Simulation summary

[r2SCAN+SOC] WNbC₂ (Pmm2): volume of the conventional unit cell (4 atoms) = 43.87 Å³
[SevenNet-l3i5 (machine-learned potential)] GaIn₃PAs₃ (Amm2): volume of the conventional unit cell = 437.9 Å³, number of formula units Z = 2, volume per atom = 27.37 Å³